Calculated properties

Crystal & Symmetry & System & Method & Remark & Result \\
\hline
Sr₂H₂S & P3̄m1 & - & r²SCAN & - & electron DOS mass mde 1.4 m_e; electron effective density of states (Nc) at 300 K 4.4e+19 cm^-3; ΔE to next CB 2.79 eV; mh* 0.62 m_e; mh* (DOS) 0.60 m_e; effective density of states in the valence band at 300 K 1.2e+19 cm^-3 \\
CdZnTe2 & P-4m2 & interstitial Ag & r2SCAN+rVV10 & - & binding energy (BE) of one additional Ag atom -1.99 eV; effective volume of one added silver atom 17.9 Å3; change in total cell magnetisation on addition of one silver atom 0.00 Bohr magnetons \\
Ba₂MgS₃ & Pnma & p-type carriers & HSE06 + spin-orbit coupling & - & Seebeck coefficient at 900 K and a carrier concentration of 1e+18 cm⁻³ 718 μV K⁻¹; Seebeck coefficient at 900 K and a carrier concentration of 1e+19 cm⁻³ 519 μV K⁻¹; Seebeck coefficient at 900 K and a carrier concentration of 1e+20 cm⁻³ 324 μV K⁻¹; Seebeck coefficient at 900 K and a carrier concentration of 1e+21 cm⁻³ 148 μV K⁻¹ \\
Mg₃NF₃(100) grown on RbSmS₂(0001) & - & - & r2SCAN+rVV10 & - & work of interfacial separation 0.38 J/m2; shortest interfacial contact distance 2.64 Å; dipole-induced potential shift at the interface 1.16 eV \\
Hf₃Sn & Pm3̄n & - & r²SCAN & - & E_f -0.2 eV atom⁻¹ \\
Ga₂MoO₄(SeO₃)₂ & Pnma & - & r²SCAN & - & bulk modulus 45 GPa \\
LaCu₂Zn₃ & P6/mmm & - & r²SCAN & - & shear elastic modulus 43.8 GPa; E-modulus 114 GPa; Poisson's coefficient ν 0.30; density ρ 7.61 g/cm³; modulus of hydrostatic compression 92.9 GPa; universal anisotropy index A^U 0.07 \\
Sc₄Ni₂In₃Si & Amm2 & - & PET-OMat, harmonic, on a structure that the potential relaxed and DFT didn't & - & MLIP-predicted lowest ω_opt(Γ) (< 0 if imaginary) 36 cm^-1; MLIP highest zone-center phonon frequency without the non-analytical correction 407 cm^-1; minimum phonon frequency over cell-doubling q-points with a machine-learned interatomic potential (negative values denote imaginary frequencies) -64 cm^-1; most negative phonon frequency (MLIP, 0 if no imaginary modes) -64 cm^-1; highest phonon frequency from a machine-learned interatomic potential 407 cm^-1 \\
(NO₂)IrF₆ & Cmmm & - & HSE06 & - & computed band-gap energy 2.1 eV \\
TiV₁₄Cr & Cmmm & - & r2SCAN + spin-orbit coupling & - & magnetic polarization J (spin only) 0.12 T \\
Cu2CdSiTeSe3 & Cm & - & r²SCAN & signs depend on the cell's orientation & piezoelectric stress coefficient e11 -0.01 C/m2; piezoelectric stress coefficient e12 -0.02 C/m2; piezoelectric stress coefficient e13 -0.05 C/m2; piezoelectric stress coefficient e15 0.14 C/m2; piezoelectric stress coefficient e24 -0.14 C/m2; piezoelectric stress coefficient e26 -0.02 C/m2 \\
Gd₃ZnAlS₇ & P6₃ & 600 K & r²SCAN & - & wavenumber below which modes carry 50% of the heat in a polycrystal with 100 nm grains 42 cm^-1; wavenumber below which modes carry 90% of the heat in a polycrystal with 100 nm grains 106 cm^-1 \\
Pd₅Au₂Bi & I4/mmm & - & r²SCAN & - & E_f -0.2 eV atom⁻¹ \\
SrZnAsCl & R3̄m & - & r2SCAN+rVV10 & - & convex hull distance ΔE_hull 50 meV atom⁻¹; cohesive energy Ec 3.56 eV atom⁻¹; density ρ 4.37 g/cm³ \\
MgNi2O4 & I41/a & - & PBEsol+U & - & position of the strongest infrared absorption band 552 cm^-1; intensity of the strongest infrared line 792 km/mol; combined IR intensity of all vibrational modes 3125 km/mol; maximum polar LO phonon wavenumber 670 cm^-1 \\
C-H-Si-N glass (18 at.% H, 13 at.% Si and 6 at.% N, balance C, density 2.643 g/cm³) & - & - & r2SCAN+rVV10 & a learned potential made the glass; the glass is under strong stress; this method failed its lab check; its conductivities tend to be low & Allen–Feldman κ at 600 K 1.84 W/(m K) \\
Al4GeS7 & Pmn21 & holes & r2SCAN + spin-orbit coupling & - & Seebeck coefficient at 600 K and a carrier concentration of 1e+18 cm⁻³ 766 μV K⁻¹; Seebeck coefficient at 600 K and a carrier concentration of 1e+19 cm⁻³ 568 μV K⁻¹; Seebeck coefficient at 600 K and a carrier concentration of 1e+20 cm⁻³ 369 μV K⁻¹; Seebeck coefficient at 600 K and a carrier concentration of 1e+21 cm⁻³ 167 μV K⁻¹ \\
CaMgAu₂ & P4/mmm & [100], [001] shear strain component = +2.4% & PBEsol & - & lowest q = 0 optical phonon frequency ν_opt (minus sign if imaginary) 62.35 cm^-1 \\
(202̄1) Ta₂CuGa₃ surface & P6₃/mmc & - & r²SCAN & - & surface formation energy 1.8 J/m2 \\
(010) AgCuPO₄ surface & Pbca & top layer AgCuO₂, then O, from the bulk band edges & HSE06 & - & surface electron affinity (EA) 4.6 eV \\
Y₃Pt₂ZnIn₃ & P6̄2m & - & r²SCAN & - & principal EFG component Vzz at the Y site 5.92 ×10²¹ V/m²; Y quadrupolar asymmetry parameter ηQ 0.17; principal EFG component Vzz at the Zn site 3.08 ×10²¹ V/m²; Zn quadrupolar asymmetry parameter ηQ 0.00; Zn NQCC (absolute value) 9.08 MHz; maximum zinc nuclear quadrupole resonance (NQR) frequency 2.72 MHz \\
MgCdO2 & R3m & interstitial H, in the growth that favours it most & r2SCAN with HSE06 band edges & - & defect formation energy ΔHD,q (q = +1, EF = EV) -1.27 eV; defect formation energy ΔHD,q (q = 0, EF = EV) 0.84 eV \\
C₁₄H₁₄Cu₂I₂N₄ & C2/c & - & r2SCAN+rVV10 & - & stiffness matrix element C11 21.3 GPa; stiffness matrix element C12 11.5 GPa; stiffness matrix element C13 12.5 GPa; stiffness matrix element C22 20.6 GPa; stiffness matrix element C23 9.5 GPa; stiffness matrix element C33 20.7 GPa \\
Fm-3m Co(111) on I4/mmm K2UO4(001) & - & - & r2SCAN+rVV10 with HSE06 band edges & this method failed a lab check: a barrier's change between two metals on one substrate & n-type Schottky barrier 0.96 eV; p-type Schottky barrier 2.32 eV \\